Computed values

compound	space group	system	functional	calculated bandgap bowing coefficient b [eV]
PbPo0.257Se0.743	#225	substitutionally disordered alloy	HSE06	0.02